Computed values

formula, space group, case, functional, remark, result
IrNbS4, #31, hole carriers, HSE06 + SOC, -, Seebeck coefficient at 900 K and a carrier concentration of 1e+18 cm⁻³ -162 μV/K; Seebeck coefficient at 900 K and a carrier concentration of 1e+19 cm⁻³ 376 μV/K; Seebeck coefficient at 900 K and a carrier concentration of 1e+20 cm⁻³ 325 μV/K; Seebeck coefficient at 900 K and a carrier concentration of 1e+21 cm⁻³ 146 μV/K
NiPtCuGa, Pmmm, -, DFT-r2SCAN, -, critical temperature for superconductivity with Coulomb parameter μ* = 0.10 0.00 K; critical temperature for superconductivity with Coulomb parameter μ* = 0.16 0.00 K
CaTiTaP3O12, #161, -, r2SCAN+U, -, energy above the convex hull 65 meV/atom; D_calc 3.81 g cm⁻³; E_form (SOC) -2.877 eV per atom
AuPd3Mn, #15, -, DFT-r2SCAN, -, elastic tensor component C44 45.8 GPa; elastic tensor component C55 43.6 GPa; elastic tensor component C66 60.2 GPa; elastic tensor component C15 17.8 GPa; elastic tensor component C25 -23.1 GPa; elastic tensor component C35 -4.0 GPa
InCuPd4, #156, -, DFT-PBEsol, doubtful, magnetization M 0.05 μB per atom
Cu3TaTeSe3, R3m, at 600 K, DFT-r2SCAN, -, force from third-order IFCs as % of that from second-order IFCs at classical thermal displacements 28; 4ph percentage of the scattering rate of heat-carrying modes 13; tunnelling contribution as a percentage of thermal conductivity 4
hexagonal MgB2(10-10) on top of monoclinic Y2SiO5(20-1), -, -, r2SCAN+rVV10 with HSE06 band edges, this method failed a lab check: a barrier's change between two metals on one substrate, n-type SBH 1.79 eV; p-type SBH 4.77 eV
Fe(SeO4)F, P-1, -, r2SCAN+U, -, bulk/shear modulus ratio 1.66; longitudinal wave velocity 4.87 km/s; speed of sound (transverse waves) 2.82 km/s; average speed of sound 3.13 km/s; Debye temperature (ΘD) 393 K; minimum lattice thermal conductivity κ_min 1.0 W m-1 K-1
PbGe12Si3, P3m1, -, HISS, -, V/N 22.8 Å³ per atom
CdCa2Sb2, #36, -, DFT-r2SCAN, -, calculated smallest valence-to-conduction band gap at the same k-point 1.004 eV
silver tetrathioarsenate (Ag3AsS4), #31, -, DFT-r2SCAN, -, r2SCAN electronic dielectric constant 7.45
HgAg2Cl6, #14, -, r2SCAN+rVV10, -, shortest Ag–Cl bond length 2.45 Å; shortest Hg–Cl bond length 2.57 Å
MoWPbSrO8, #82, -, DFT-r2SCAN, -, me* 1.52 m_e
ZrPd6Pt2, C2/m, -, DFT-r2SCAN, -, heat of formation -0.45 eV per atom
InAg2Cu, #139, -, DFT-HSE06, -, lowest zone-centre optic mode frequency (negative when imaginary) 80.29 cm-1
Ni5Ti, #65, -1.5% isotropic strain within the (001) plane, SevenNet-l3i5 (machine-learned potential), -, V/N 11.3 Å³ per atom
cubic TiW(111) [bcc (111)] on top of orthorhombic InS(010), -, -, r2SCAN+rVV10, this method failed a lab check: work of separation, work per unit area to separate the interface into two free surfaces 3.40 J m-2
ordered Fe2Si1.5Ge1.5, #21, +1.5% uniaxial strain parallel to [001], DFT-HSE06, -, calculated smallest valence-to-conduction band gap at the same k-point 0.785 eV
IrCoMo2, #25, -, DFT-r2SCAN, -, heat of formation -0.07 eV per atom
AgCuY2, #123, -, DFT-r2SCAN, -, DOS at the Fermi level 0.56 per eV per atom
RhPt2CuO6, #65, -, r2SCAN+U, -, average Bader charge of Cu 1.18 e; average Bader charge of Pt 1.60 e; average Bader charge of Rh 1.11 e; average Bader charge of O -0.92 e
Ti2ScBa3O9, #164, -, DFT-r2SCAN, -, (ρλ)_max (worst transport axis) 80.1 ×10⁻¹⁶ Ω m²; charge-current spin polarization Pj -100 %
TaIrSi, Pnma, "(100) surface, ending in Ta over Ta", DFT-r2SCAN, -, WF 4.15 eV
AA-stacked graphite (carbon), -, "substitutional B dopant, 1 out of 36", DFT-HSE06, -, calculated electronic gap between occupied and empty levels 0.000 eV
CuYSe2, #156, -, r2SCAN+rVV10, -, rigidity modulus 31 GPa; Young's modulus E 81 GPa
ZnNaCl3, #15, -, r2SCAN+rVV10, -, valence-band separation Ev1 − Ev2 0.00 eV
RhZrSi, #189, -, DFT-r2SCAN, -, σ_abs/V for a small spherical nanoparticle in water at λ = 400–700 nm 12 μm²/μm³; σ_abs/V for a small spherical nanoparticle in water at λ = 700–1350 nm 4.1 μm²/μm³
monoclinic GaTe, C2/m, -, r2SCAN+rVV10 and r2SCAN, -, Fröhlich coupling constant α for electrons 0.275; electron polaron stabilization energy 6.3 meV; polaron-renormalized electron effective mass 0.25 m_e; αh 0.409; hole-polaron binding energy Eb 9.5 meV; hole effective mass including the polaron correction 0.43 m_e
cubic BaS(100) on top of trigonal Ag2BaS2(0001), -, -, r2SCAN+rVV10, -, work per unit area to separate the interface into two free surfaces 0.786 J m-2; d_min (film–substrate) 2.46 Å; interface dipole -1.19 eV
VTaCu2Ag2Cs2Te8, #3, -, r2SCAN+rVV10, -, D_calc 5.32 g cm⁻³; energy relative to competing phases 63 meV/atom; atomisation energy per atom 3.58 eV per atom
KTlMg2F6, P4/mmm, -, DFT-HSE06, -, calculated electronic band gap 5.83 eV
TiCr2O4, #141, T = 300 K, r2SCAN+U, -, "median vg (heat carriers, highest-κ direction) 2.5 km/s; median phonon lifetime (heat-carrying modes, κ_max direction) 4.8 ps"